Computed values

1. Ca$_{2}$AcPaSe$_{6}$ in #146: r2SCAN+rVV10 E$_{hull}$ 97 meV atom⁻¹, cohesive energy per atom 5.11 eV atom⁻¹, density 5.43 g/cm3, formation energy E$_{f}$ calculated with spin–orbit coupling (SOC) -1.984 eV atom⁻¹
2. Ba$_{3}$Ga$_{2}$Sn$_{7}$ in #10: r²SCAN mean Bader charge on barium atoms 1.21 e, mean Bader charge on gallium atoms -0.22 e, mean Bader charge on tin atoms -0.46 e
3. MgMnAlS$_{4}$ in #74: r2SCAN + SOC spin magnetization μ₀M 0.35 T
4. PbLaFe$_{2}$O$_{6}$ in #44: r2SCAN+U magnetic moment 0.90 μ_B/atom
5. Te2Se in C2/m: r2SCAN+rVV10 density 6.44 g/cm3, energy above the lowest-energy combination of other phases 81 meV atom⁻¹, cohesive energy per atom 2.51 eV atom⁻¹, N(E$_{F}$) 0.29 per eV per atom
6. TlFeF$_{3}$ in #65: r2SCAN+U E$_{hull}$ 0.0 meV atom⁻¹, density 7.21 g/cm3, formation energy E$_{f}$ calculated with spin–orbit coupling (SOC) -2.275 eV atom⁻¹
7. Nb$_{2}$CoSi$_{2}$ in #71, (112) surface, top layer Si, then Nb: r²SCAN E$_{vac}$ − E$_{F}$ 4.47 eV
8. Hf$_{3}$B$_{4}$N in #194: r²SCAN bulk modulus 262 GPa